At the r2SCAN meta-GGA level, Ba4PTe2Br (space group I4/mmm) shows a cell volume V (Z = 2) of 658.5 Å³.
At the PET-OMAD-S (machine-learned potential) level, ordered Hf0.5Ti0.5O2 (space group #7) shows a cell volume V (12 atoms) of 128.0 Å³ and a volume per atom of 10.67 Å³.
According to revPBE, hexagonal diamond (C) has a cell volume V (4 atoms) of 23.36 Å³.
At the HSE06 hybrid DFT level, Ba2PbV6O18 (space group #21) shows a cell volume V (54 atoms) of 839.6 Å³.